Simulation summary

r2SCAN predicts that a statistically disordered mixed crystal of Sc₁.₂₅Hf₃.₇₅Ge₄ (Pnma, #62) has a formation energy of -0.79 eV/atom.

r2SCAN gives VFe4AlSi2 (R-3m) (-1.5% biaxial strain in the (10-10) plane) a calculated smallest direct gap of 0.665 eV.

r2SCAN+rVV10 predicts that C8H8Br2N2OSTe (P-1) has an energy above hull of 396 meV/atom, a cohesive energy of 4.41 eV/atom, a density of 2.68 g/cm³ and a formation energy with spin-orbit coupling of -0.006 eV/atom.

r2SCAN gives the tantalum iron boride Ta₂FeB₂ (Immm, #71) a states at Fermi level with spin-orbit coupling of 0.34 per eV per atom and a cohesive energy with spin-orbit coupling of 7.06 eV/atom.

r2SCAN+U+rVV10 predicts that theophrastite (Ni(OH)₂) has a quadrupole coupling size (O) of 7.12 MHz, a highest NQR line (O) of 2.14 MHz, a field gradient Vzz (H) of 4.26 ×10²¹ V/m², a field gradient's asymmetry (H) of 0.00, a quadrupole coupling size (H) of 0.294 MHz and a highest NQR line (H) of 0.221 MHz.

r2SCAN + spin-orbit coupling gives free carriers (electrons) in calcium zinc antimonide CaZn₂Sb₂ (P3̄m1, #164) (remark: The undoped crystal's own electrons and holes change the coefficient by 10 μV/K or more up to 10¹⁹ per cm³ at 300 K, up to 10¹⁹ at 600 K and up to 10²⁰ at 900 K, and the second set's often at heavier doping and lower temperature too. Those values hang on the overlap, and on giving electrons and holes the same relaxation time. r2SCAN can close a real gap. HSE06 gives these bands a gap of 0.27 eV) a Seebeck coefficient at 300 K (doping 1e+18 per cm³) of -91 μV/K, a Seebeck coefficient at 300 K (doping 1e+19 per cm³) of -136 μV/K, a Seebeck coefficient at 300 K (doping 1e+20 per cm³) of -81 μV/K and a Seebeck coefficient at 300 K (doping 1e+21 per cm³) of -28 μV/K.

r2SCAN+rVV10 gives AgAl3As2Te2 (P-4m2) (at 600 K) a median speed (heat carriers along the best direction) of 1.4 km/s and a median lifetime (heat carriers along the best direction) of 3.5 ps.

r2SCAN gives HfTi7 (P-6m2) a magnetic moment of 0.00 μB/atom.

CCSD(T) embedded in RPA+ gives C migration by the interstitial mechanism in ZrO2 (monoclinic, charge -2) (remark: this method missed its lab check) a migration barrier (within the (1 0 0) plane) of 1.93 eV.

PBEsol predicts that ordered Ir₃Si₀.₅Ge₀.₅ (I4̄2m, #121) ([001] axis strained uniaxially by +1.5%) has a density of states within about 0.2 eV of the Fermi level of 0.551 states/eV per atom, an energy relative to the unstrained cell of 3.609 meV/atom and a uniaxial stress, positive in tension of 5.451 GPa.

r2SCAN predicts that the magnesium tin nitride MgSnN₂ (I4̄2d, #122) (remark: signs depend on the cell's orientation) has an electrons' part of the Pockels coefficient (r63) of -0.79 pm/V and an electrons' part of the Pockels coefficient (r41) of -0.74 pm/V.

GFN1-xTB (tight binding) predicts that Ga3BP4 (P-4m2) (+1.5% biaxial strain in the (001) plane) has a volume of 20.1 Å³/atom.

r2SCAN gives intermetallic Nb₂MoIn (P4/nmm, #129) a density of 8.75 g/cm³, an energy above competing phases of 99 meV/atom, a cohesive energy of 5.25 eV/atom and a states at Fermi level of 0.47 per eV per atom.

HSE06 gives CaLa2CoO6 (R-3) a calculated band gap of 3.03 eV.

r2SCAN+rVV10 with HSE06 band edges predicts that hexagonal CuAlO₂ (101̄0) on cubic PbSe (111) has a valence offset (film less substrate) of -1.89 eV.

RPBE predicts that intermetallic Y₃Tl(101̄0) surface (P6₃/mmc, #194) has an adsorption energy of COOH by RPBE of -2.84 eV, an adsorption energy of HCOO by RPBE of -4.32 eV and an adsorption energy of COOH less that of HCOO by RPBE of 1.476 eV.

r2SCAN and HSE06 gives the magnesium zinc manganese sulfide MgZn₂MnS₄ (I4̄2m, #121) (remark: signs depend on the cell's orientation) a piezoelectric strain coefficient (d14) of -6.0 pC/N and a piezoelectric strain coefficient (d36) of -3.9 pC/N.

r2SCAN predicts that the silver zinc fluoride AgZnF₅ (P1̄, #2) (remark: without LO-TO splitting) has a highest zone-center phonon of 590 cm-1.

r2SCAN gives intermetallic Ba₂Pt₇Ga₁₂ (P6̄, #174) an electrons per atom (filled shells, Ba 5p) of 5.9, a band centre from the Fermi level (filled shells, Ba 5p) of -13.26 eV, an electrons per atom (filled shells, Pt 5d) of 9.0, a band centre from the Fermi level (filled shells, Pt 5d) of -3.76 eV, an electrons per atom (filled shells, Ga 4s) of 1.2 and a band centre from the Fermi level (filled shells, Ga 4s) of -6.65 eV.

rev-vdW-DF2 gives the yttrium selenide YSe₅ (Cmcm, #63) a volume of 27.2 Å³/atom.

r2SCAN+rVV10 gives BaYAgTe2Se (Cmcm) a highest phonon frequency of 192 cm-1, a highest longitudinal phonon frequency at gamma of 192 cm-1, a mean phonon frequency of 104 cm-1, a Debye temperature of the mean phonon frequency of 199 K, a widest phonon gap of 0 cm-1 and a zero point energy of 19.3 meV/atom.

r2SCAN+rVV10 predicts that intermetallic BaCa₂Bi₂ (P3̄m1, #164) has a mean on site force constant (Ba) of 46 N/m, a mean on site force constant (Ca) of 62 N/m and a mean on site force constant (Bi) of 67 N/m.

r2SCAN gives Mn₄P₆ON₁₂ (I4̄3m, #217) a shear modulus of 74.0 GPa, a Young's modulus of 192 GPa, a Poisson ratio of 0.30, a density of 3.63 g/cm³, a hydrostatic bulk modulus of 158 GPa and a universal anisotropy index of 0.30.

r2SCAN predicts that VIrGe (F-43m) has a highest phonon frequency of 311 cm-1, a highest longitudinal phonon frequency at gamma of 290 cm-1, a mean phonon frequency of 202 cm-1, a Debye temperature of the mean phonon frequency of 387 K, a widest phonon gap of 0 cm-1 and a zero point energy of 37.6 meV/atom.